Simulation summary

- triclinic La-Ga-Al compound La3Ga3Al (P-1, no. 2), neutral aluminum-on-gallium antisite (AlGa) (next to 1 Al and 1 Ga), 28-atom cell, from the pure elements: PBEsol E_form 0.6 eV
- cubic manganese zinc carbide Mn3ZnC (Pm-3m, no. 221), neutral manganese monovacancy (VMn), Mn-rich: r²SCAN E_form 2.0 eV
- trigonal Li4SrSi2S2 (P-3m1, no. 164), neutral sulfur monovacancy (VS), S-rich: r²SCAN E_form 5.2 eV
- trigonal Ti-Nb-Co-Al compound TiNbCo8Al2 (P3m1, no. 156), neutral cobalt-on-aluminum antisite (CoAl) (next to 3 Al, 12 Co and 1 Ti), 36-atom cell, from the pure elements: r²SCAN (remark: doubtful) E_form 0.9 eV
- trigonal Ga6P3AsSb2 (P3m1, no. 156), neutral gallium monovacancy (VGa) (site 1 of 6), 36-atom cell, from the pure elements: PET-OMat-S (machine-learned potential) E_form 2.1 eV
- TiTa6W5 (Immm), neutral Ta vacancy (next to 1 Ti and 7 W), 24-atom cell, from the pure elements: rev-vdW-DF2 (remark: doubtful: it includes the strain energy of another functional's geometry) E_form 4.7 eV
- tetragonal niobium vanadium boride NbVB (I4/mmm, no. 139), neutral nitrogen at an interstitial site (N_{i}), 30-atom cell, from the pure elements: AM05 (remark: doubtful: it includes the strain energy of another functional's geometry) E_form 0.3 eV
- trigonal Pb2Bi2S3Po2 (P-3m1, no. 164), neutral sulfur monovacancy (VS) (next to 3 Bi and 3 Pb), 36-atom cell, from the pure elements: rVV10 E_form 2.2 eV